Within r2SCAN+rVV10 and r2SCAN, Ca4Sb2S in I-42d is found to have a frequency of the most intense Raman mode of 210 cm-1, a percentage contribution of the strongest mode to the total integrated Raman intensity of 35, a scattering efficiency of the strongest Raman line of 2100 ×10⁻⁹ per cm per sr, a combined scattering efficiency of all Raman-active modes of 6000 ×10⁻⁹ per cm per sr and an isotropic average of the electronic dielectric tensor of 8.08.

Within r2SCAN meta-GGA, RaCdAs2O7 in P-1 is found to have a radium electric field gradient (Vzz) of 21.5 ×10²¹ V/m², a radium electric field gradient (EFG) asymmetry parameter of 0.77, a cadmium electric field gradient (Vzz) of 12.1 ×10²¹ V/m² and a cadmium electric field gradient (EFG) asymmetry parameter of 0.29.